Simulation summary

When V₃AuC₂ (space group P6₃/mmc, no. 194) is calculated with r2SCAN, the cell volume V (12 atoms) is 135.6 Å³ and the volume per atom is 11.30 Å³.
When Sr2YGaTe5 (space group Cmc21) is calculated with r2SCAN+rVV10, the unit cell volume is 1187 Å³, the number of formula units Z is 4 and the volume per atom is 32.96 Å³.
When NH₄SmHP₃O₁₀ (space group P1̄, no. 2) is calculated with r2SCAN+rVV10, the unit cell volume is 419.2 Å³ and the number of atoms in the cell is 40.
When Rb4CuAu3O8 (space group Cm) is calculated with MACE-MPA-0 (machine-learned potential), the conventional cell volume (Z = 2) is 719.3 Å³ and the volume per atom is 22.48 Å³.